Simulation summary

When electrons in ZrW2O8 (space group P-3m1) is calculated with r2SCAN with spin–orbit coupling, the maximum power factor divided by relaxation time at 300 K with a Seebeck coefficient magnitude of at least 100 μV/K is 8.4 ×10¹⁰ W/(m K² s).
When Al₄Ni₆Rh₃Ag₃ (space group No. 8) is calculated with DFT (r2SCAN) (remark: without LO-TO splitting), the maximum zone-center phonon frequency (no LO-TO splitting) is 349 1/cm.
We ran r2SCAN+rVV10 with HSE06 band edges on a face-centered cubic Au (111)/trigonal BaSb₂O₆ (101̄1) stack (remark: this method failed a lab check: a barrier's change between two metals on one substrate) and found that its Ec − EF at the interface is 1.49 eV and its EF − Ev at the interface is 3.38 eV.
When BiTlP₂S₆ (space group No. 4) (at a temperature of 300 K) is calculated with DFT (r2SCAN), the lattice thermal conductivity along the a axis within a single 100 nm grain is 0.35 W/(m K), the lattice contribution to the thermal conductivity along b within one grain of size 100 nm is 0.36 W/(m K) and the lattice contribution to the thermal conductivity along c within one grain of size 100 nm is 0.33 W/(m K).
When a substitutional Tb impurity at the Bi site in BiTlS₂ (space group No. 166) (under the most favorable growth conditions for the defect) is calculated with r2SCAN+rVV10 with HSE06 band edges, the ΔHf (EF = E_VBM + Eg/2) is -0.01 eV.
We ran AM05 on WMo₂N (space group No. 194) (remark: doubtful: it includes the strain energy of another functional's geometry) and found that its ΔHf is 0.0 eV atom⁻¹.
We ran DFT (PBEsol) on Sr₂NCl (space group No. 166) and found that its calculated minimum vertical band gap is 1.781 eV.
We ran r2SCAN+rVV10 on PdY₅Te₄ (space group No. 87) and found that its electronic density of states at the Fermi level N(EF) is 0.61 per eV per atom.